DFT results

Calculations on the Mg–Si complex (Mg_Hf–Si_Hf) in HfZrO4 (hafnium zirconate) (Pc) (alloy with ordered site occupancy) with HSE06 (remark: some electrons of Mg_Hf–Si_Hf(-4) may be the host's own; Mg_Hf–Si_Hf(-4) may not be converged) yield a metastable (3−/4−) level relative to the valence band maximum of 5.19 eV and a metastable (3−/4−) level's depth below the conduction band minimum of 0.39 eV.